Simulation summary

When As5SSc6 (No. 12) is calculated with DFT-r2SCAN, the total magnetization is 0.00 μB per formula unit. We ran r²SCAN+rVV10 on BiIrLi (No. 129) and found that its total magnetization is 0.00 μB per formula unit. We ran DFT-PBEsol on HgS2Y4 (No. 63) and found that its total magnetization is 0.00 μB per formula unit. When IrPd2Al2Bi (P4/nmm) is calculated with DFT-r2SCAN, the total magnetization is 0.00 μB per formula unit. When CoInRe (No. 107) is calculated with DFT-HSE06 (remark: another spin order may be lower), the total magnetization is 0.92 μB per formula unit. When Ga11P9SSe2 (No. 24) is calculated with DFT-HSE06, the total magnetization is 0.00 μB per formula unit. When LuN8Ti7 (No. 225) is calculated with DFT-r2SCAN, the total magnetization is 0.00 μB per formula unit. We ran DFT-r2SCAN on Co4Ir5Ni (No. 38) and found that its total magnetization is 11.95 μB per formula unit. We ran DFT-HSE06 on Co4GaPt4 (No. 139) and found that its total magnetization is 9.34 μB per formula unit. We ran DFT-PBEsol on CrNbCN (R3m) (remark: another spin order may be lower) and found that its total magnetization is 1.97 μB per formula unit. We ran DFT (LDA) on PuSi (No. 221) (remark: another spin order may be lower) and found that its total magnetization is 5.19 μB per formula unit. When Na2Mg3C9Cl8 (P-3m1) is calculated with r²SCAN+rVV10, the total magnetization is 0.00 μB per formula unit.